According to DFT (r2SCAN), LaGaWO6 [P21/c] has a unit cell volume of 508.3 Å³ and a number of atoms in the cell of 36. According to r2SCAN+D3, w-aluminum nitride has a unit cell volume (Z = 2) of 41.24 Å³. At the DFT (PBEsol) level, the Ba-Ca-Mg-Bi compound BaCaMg$_2$Bi$_4$ [Imma] shows a unit cell volume of 997.0 Å³ and a number of formula units Z of 4. At the DFT (r2SCAN) level, Rb$_2$Fe$_4$O$_7$ (rubidium iron oxide) [P-31m] shows a unit cell volume of 164.7 Å³ and a number of formula units Z of 1. At the PET-OMat-S (machine-learned potential) level, the Pt-Hg-Pb compound PtHgPb$_4$ [I422] shows a unit cell volume of 328.1 Å³ and a number of atoms in the cell of 12. At the SevenNet-0 (machine-learned potential) level, hafnium(IV) nitride (Hf$_3$N$_4$) [R-3m] shows a unit cell volume (hexagonal axes, 21 atoms) of 253.6 Å³. According to DFT (r2SCAN), YIr$_6$Si$_4$ (yttrium iridium silicide) [P-6m2] has a unit cell volume of 161.3 Å³, a number of atoms in the cell of 11 and a volume per atom of 14.66 Å³. At the SevenNet-l3i5 (machine-learned potential) level, YLuAl2O6 [P4/mmm] shows a unit cell volume of 101.1 Å³ and a number of formula units Z of 1. At the HSE06+D3 level, C$_7$H$_5$ClO$_2$ [P2$_1$] shows a unit cell volume (30 atoms) of 322.8 Å³ and a volume per atom of 10.76 Å³. According to DFT (r2SCAN), CsCd$_2$As$_4$ (cesium cadmium arsenide) [I4/mmm] has a unit cell volume of 412.6 Å³ and a number of formula units Z of 2. According to SevenNet-0 (machine-learned potential), TaTi$_3$O$_8$ (tantalum titanium oxide) [C222] has a unit cell volume (24 atoms) of 292.6 Å³. According to hybrid DFT (HSE06), Ta5Ni2 [I4/mmm] has a unit cell volume of 222.9 Å³, a number of formula units Z of 2 and a volume per atom of 15.92 Å³.